DFT results

compound & functional & mixing energy relative to the binary end members [meV per atom] \\
\hline
InAs system at a strain level of +0.8 percent & GGA-PBEsol & 0.0 \\